First-principles data

r²SCAN run on SrRuIrAs2 (strontium ruthenium iridium arsenide) (I-4m2, no. 119) finished: field gradient Vzz (Sr) = -3.63 ×10²¹ V/m², field gradient's asymmetry (Sr) = 0.00, quadrupole coupling size (Sr) = 26.8 MHz, highest NQR line (Sr) = 4.46 MHz, field gradient's asymmetry (Ru) = 0.00
r²SCAN run on Ag2Ga4Al (R-3m) finished: field gradient Vzz (Ag) = -1.27 ×10²¹ V/m², field gradient's asymmetry (Ag) = 0.00, field gradient Vzz (Al) = -1.82 ×10²¹ V/m², field gradient's asymmetry (Al) = 0.00, quadrupole coupling size (Al) = 6.47 MHz, highest NQR line (Al) = 1.94 MHz
r²SCAN run on SrIrBN (P4/nmm) finished: field gradient Vzz (Sr) = 2.35 ×10²¹ V/m², field gradient's asymmetry (Sr) = 0.00, quadrupole coupling size (Sr) = 17.4 MHz, highest NQR line (Sr) = 2.89 MHz, field gradient's asymmetry (B) = 0.00
r²SCAN run on LaNi2Ge (lanthanum nickel germanide) (R-3m, no. 166) finished: field gradient Vzz (La) = -16.5 ×10²¹ V/m², field gradient's asymmetry (La) = 0.00, quadrupole coupling size (La) = 82.0 MHz, highest NQR line (La) = 17.6 MHz, field gradient Vzz (Ni) = 3.89 ×10²¹ V/m², field gradient's asymmetry (Ni) = 0.00
r2SCAN+rVV10 run on CsLiThTe3 (cesium lithium thorium telluride) (Cmcm, no. 63) finished: field gradient Vzz (Cs) = 3.10 ×10²¹ V/m², field gradient's asymmetry (Cs) = 0.08, quadrupole coupling size (Cs) = 0.257 MHz, highest NQR line (Cs) = 0.055 MHz, field gradient Vzz (Li) = -0.039 ×10²¹ V/m², field gradient's asymmetry (Li) = 0.73
r²SCAN run on ordered CaIn0.5Al0.5 (P4/mmm, no. 123) finished: field gradient Vzz (Ca) = 0.01 ×10²¹ V/m², field gradient Vzz (In) = 0.29 ×10²¹ V/m², field gradient's asymmetry (In) = 0.00, quadrupole coupling size (In) = 5.37 MHz, highest NQR line (In) = 0.895 MHz, field gradient Vzz (Al) = -0.05 ×10²¹ V/m²
r²SCAN run on Fe2CoPtN (P4/mmm) finished: field gradient Vzz (Fe) = -3.68 ×10²¹ V/m², field gradient's asymmetry (Fe) = 0.55, field gradient Vzz (Co) = -2.85 ×10²¹ V/m², field gradient's asymmetry (Co) = 0.00, quadrupole coupling size (Co) = 28.9 MHz, highest NQR line (Co) = 6.20 MHz
r2SCAN+rVV10 run on Lu2NBr3 (C2/m, no. 12) finished: field gradient Vzz (N) = 1.95 ×10²¹ V/m², field gradient's asymmetry (N) = 0.35, quadrupole coupling size (N) = 0.963 MHz, highest NQR line (N) = 0.808 MHz
r2SCAN+rVV10 run on Ag2HgGeTe2S2 (C2) finished: field gradient Vzz (Ag) = -8.03 ×10²¹ V/m², field gradient's asymmetry (Ag) = 0.53
r²SCAN run on Y5Co4Si10 (P4/mbm) finished: field gradient Vzz (Co) = 2.09 ×10²¹ V/m², field gradient's asymmetry (Co) = 0.09, quadrupole coupling size (Co) = 21.2 MHz, highest NQR line (Co) = 4.54 MHz
r²SCAN run on Bi3Mg2Sb3O14 (R-3m) finished: field gradient Vzz (Bi) = -26.6 ×10²¹ V/m², field gradient's asymmetry (Bi) = 0.59, quadrupole coupling size (Bi) = 271 MHz, highest NQR line (Bi) = 43.9 MHz, field gradient Vzz (Sb) = -14.9 ×10²¹ V/m², field gradient's asymmetry (Sb) = 0.18
r²SCAN run on intermetallic Ta6FeSn2 (P-62m, no. 189) finished: field gradient Vzz (Fe) = 2.71 ×10²¹ V/m², field gradient's asymmetry (Fe) = 0.00, field gradient Vzz (Sn) = 8.93 ×10²¹ V/m², field gradient's asymmetry (Sn) = 0.00
r2SCAN+U run on Fe(SeO3)2 (P21/c, no. 14) finished: field gradient Vzz (Fe) = 1.04 ×10²¹ V/m², field gradient's asymmetry (Fe) = 0.09, field gradient Vzz (Se) = -34.6 ×10²¹ V/m², field gradient's asymmetry (Se) = 0.15
r²SCAN run on intermetallic La2Pt3Cu (Fmmm, no. 69) finished: field gradient Vzz (Cu) = 7.49 ×10²¹ V/m², field gradient's asymmetry (Cu) = 0.07, quadrupole coupling size (Cu) = 39.8 MHz, highest NQR line (Cu) = 19.9 MHz
r²SCAN run on Ni4ZnSi (nickel zinc silicide) (C2/m, no. 12) finished: field gradient Vzz (Zn) = -2.02 ×10²¹ V/m², field gradient's asymmetry (Zn) = 0.75, quadrupole coupling size (Zn) = 5.97 MHz, highest NQR line (Zn) = 1.65 MHz, field gradient Vzz (Si) = -2.13 ×10²¹ V/m², field gradient's asymmetry (Si) = 0.76
r2SCAN+U run on CsHg2Np3Cl12 (cesium mercury neptunium chloride) (C2/m, no. 12) finished: field gradient Vzz (Cs) = 3.55 ×10²¹ V/m², field gradient's asymmetry (Cs) = 0.05, quadrupole coupling size (Cs) = 0.294 MHz, highest NQR line (Cs) = 0.063 MHz
r²SCAN run on FeCo2InC (iron cobalt indium carbide) (P4/mmm, no. 123) finished: field gradient Vzz (Fe) = -12.9 ×10²¹ V/m², field gradient's asymmetry (Fe) = 0.00, field gradient Vzz (Co) = 3.06 ×10²¹ V/m², field gradient's asymmetry (Co) = 0.83, quadrupole coupling size (Co) = 31.1 MHz, highest NQR line (Co) = 6.17 MHz
r2SCAN+rVV10 run on Ba2Pd4GeBi3 (P-4m2) finished: field gradient Vzz (Ba) = -0.91 ×10²¹ V/m², field gradient's asymmetry (Ba) = 0.22, quadrupole coupling size (Ba) = 5.22 MHz, highest NQR line (Ba) = 2.63 MHz, field gradient Vzz (Ge) = -9.33 ×10²¹ V/m², field gradient's asymmetry (Ge) = 0.00
r²SCAN run on LaMgCdGe2 (lanthanum magnesium cadmium germanide) (I-4m2, no. 119) finished: field gradient Vzz (La) = 5.65 ×10²¹ V/m², field gradient's asymmetry (La) = 0.00, quadrupole coupling size (La) = 28.1 MHz, highest NQR line (La) = 6.03 MHz, field gradient Vzz (Mg) = -0.34 ×10²¹ V/m², field gradient's asymmetry (Mg) = 0.00
r²SCAN run on Sr4Bi6O19 (strontium bismuth oxide) (I23, no. 197) finished: field gradient Vzz (Sr) = -2.97 ×10²¹ V/m², field gradient's asymmetry (Sr) = 0.00, quadrupole coupling size (Sr) = 21.9 MHz, highest NQR line (Sr) = 3.65 MHz, field gradient Vzz (Bi) = -6.50 ×10²¹ V/m², field gradient's asymmetry (Bi) = 0.77
r²SCAN run on AgPb2TeO6 (R3, no. 146) finished: field gradient Vzz (Ag) = 3.79 ×10²¹ V/m², field gradient's asymmetry (Ag) = 0.00, field gradient Vzz (Te) = 2.21 ×10²¹ V/m², field gradient's asymmetry (Te) = 0.00
r2SCAN+rVV10 run on ordered SnBr0.5Cl1.5 (C2/m, no. 12) finished: field gradient Vzz (Br) = -18.7 ×10²¹ V/m², field gradient's asymmetry (Br) = 0.14, quadrupole coupling size (Br) = 140 MHz, highest NQR line (Br) = 70.2 MHz
r²SCAN run on PdPt2B (palladium platinum boride) (Imma, no. 74) finished: field gradient Vzz (Pd) = 6.64 ×10²¹ V/m², field gradient's asymmetry (Pd) = 0.09, quadrupole coupling size (Pd) = 106 MHz, highest NQR line (Pd) = 31.7 MHz, field gradient Vzz (B) = -0.10 ×10²¹ V/m²
r²SCAN run on RbBi(SeO4)2 (P-3, no. 147) finished: field gradient Vzz (Rb) = 4.12 ×10²¹ V/m², field gradient's asymmetry (Rb) = 0.00, quadrupole coupling size (Rb) = 13.3 MHz, highest NQR line (Rb) = 6.65 MHz, field gradient Vzz (Bi) = -6.42 ×10²¹ V/m², field gradient's asymmetry (Bi) = 0.00
r²SCAN run on VMnFe4Si2 (R-3m) finished: field gradient Vzz (V) = -0.59 ×10²¹ V/m², field gradient's asymmetry (V) = 0.00, quadrupole coupling size (V) = 0.742 MHz, highest NQR line (V) = 0.159 MHz, field gradient Vzz (Mn) = 0.73 ×10²¹ V/m², field gradient's asymmetry (Mn) = 0.00
r²SCAN run on V23C6 (Fm-3m) finished: field gradient Vzz (C) = 0.71 ×10²¹ V/m², field gradient's asymmetry (C) = 0.00
r2SCAN+rVV10 run on Re3Se4Cl (P-1) finished: field gradient Vzz (Cl) = 17.7 ×10²¹ V/m², field gradient's asymmetry (Cl) = 0.02, quadrupole coupling size (Cl) = 35.0 MHz, highest NQR line (Cl) = 17.5 MHz
r²SCAN run on intermetallic Hf3NiRh2Ga3 (P-62m, no. 189) finished: field gradient Vzz (Hf) = 12.3 ×10²¹ V/m², field gradient's asymmetry (Hf) = 0.35, quadrupole coupling size (Hf) = 1000 MHz, highest NQR line (Hf) = 211 MHz, field gradient Vzz (Ni) = 4.48 ×10²¹ V/m², field gradient's asymmetry (Ni) = 0.00
r²SCAN run on La2AgGa10 (I4/mmm) finished: field gradient Vzz (La) = 1.68 ×10²¹ V/m², field gradient's asymmetry (La) = 0.00, quadrupole coupling size (La) = 8.39 MHz, highest NQR line (La) = 1.80 MHz, field gradient Vzz (Ag) = 1.62 ×10²¹ V/m², field gradient's asymmetry (Ag) = 0.00
r2SCAN+rVV10 run on Cs2OsCl4F2 (I4/mmm) finished: field gradient Vzz (Cs) = -5.72 ×10²¹ V/m², field gradient's asymmetry (Cs) = 0.00, quadrupole coupling size (Cs) = 0.474 MHz, highest NQR line (Cs) = 0.102 MHz, field gradient Vzz (Cl) = 17.5 ×10²¹ V/m², field gradient's asymmetry (Cl) = 0.37
r2SCAN+rVV10 run on RbTlCdI4 (P21/m) finished: field gradient Vzz (Cd) = 2.96 ×10²¹ V/m², field gradient's asymmetry (Cd) = 0.60
r2SCAN+rVV10 run on Y2AgTe (yttrium silver telluride) (Cmcm, no. 63) finished: field gradient Vzz (Ag) = -8.47 ×10²¹ V/m², field gradient's asymmetry (Ag) = 0.23, field gradient Vzz (Te) = -2.42 ×10²¹ V/m², field gradient's asymmetry (Te) = 0.22